[DFT (PBEsol)] CaC2-type barium dioxide, applied [110]–[001] shear of +4.5%: softest optical mode frequency at q = 0 (negative if unstable) = 162.5 cm^-1
[r2SCAN meta-GGA] AgScS2 (P3m1, no. 156): computed smallest valence-to-conduction band separation at the same k-point = 2.19 eV
[DFT (PBEsol)] Al3GaO6 (Cm, no. 8), (010) biaxial strain, ε = -1.5%: softest optical mode frequency at q = 0 (negative if unstable) = 155.8 cm^-1
[DFT (PBEsol)] Cu3AlGa2O6 (C2/m, no. 12): GH = 68.09 GPa, VRH Young's modulus = 180.4 GPa, highest Γ-point phonon frequency of the simulation cell = 720.9 cm^-1, mixing enthalpy with respect to R-3m CuGaO2 and R-3m CuAlO2 = 4.966 meV per atom, Poisson's ratio (Voigt–Reuss–Hill average) = 0.325, polycrystalline longitudinal sound velocity = 6.667 km s⁻¹
[PET-OMAD-S (machine-learned potential)] TiFe (Pm-3m, no. 221): Poisson's ratio (Voigt–Reuss–Hill average) = 0.294, polycrystalline longitudinal sound velocity = 6.618 km s⁻¹, S-wave velocity of the polycrystalline material = 3.576 km s⁻¹, Debye temperature (elastic) = 513.3 K [experiment: Debye temperature 529 K (CsCl type, Mossbauer lattice temperature from 78-295 K slope, bare Fe atom mass assumed, 57Fe Mossbauer recoil-free fraction)]
[G₀W₀@r2SCAN (with r2SCAN's spin-orbit coupling added)] BiCdO2I (Amm2, no. 38): computed G0W0+SOC direct band gap = 2.89 eV, computed difference between the direct and fundamental band gaps (G0W0+SOC) = 0.11 eV
[DFT (PBEsol)] Ti2CN (R-3m): resistivity of a square wire of width 8 nm at 300 K = 23.4 micro-ohm cm
[PBEsol+D3(BJ)] ZnSiN2 (zinc silicon nitride) (R3m, no. 160), (0001) biaxial strain, ε = -0.75%: conduction-band effective mass = 0.23 m0